Simulation summary

According to r2SCAN, Ba2ZnO2F2 (110) in I4/mmm, tetragonal (a half layer of O termination above Ba2ZnF2) has a calculated surface bandgap Eg of 1.92 eV.
At the r2SCAN level, the (001) surface of Ge(SO3)2 in P21/c (ending in half a plane of O over S, O, O, Ge, O, O, S and 2 O) shows a calculated surface bandgap Eg of 2.91 eV.
At the r2SCAN level, monoclinic calcium pyroniobate (10-1) (O termination above O and Ca) shows a calculated surface bandgap Eg of 2.89 eV.